Calculated properties

Compound & Space group & Method & Result \\
\hline
cesium trichlorovanadate(II) & P6$_3$/mmc & r²SCAN+U+rVV10 & C$_{11}$ 38.7 GPa; C$_{12}$ 13.2 GPa; C$_{13}$ 9.2 GPa; C$_{33}$ 55.2 GPa; C$_{44}$ 7.2 GPa \\
Y$_6$AuS$_5$ & C2/m & DFT-r2SCAN & C$_{44}$ 68.7 GPa; C$_{55}$ 68.2 GPa; C$_{66}$ 50.6 GPa; C$_{15}$ -24.8 GPa; C$_{25}$ 23.3 GPa; C$_{35}$ -1.0 GPa \\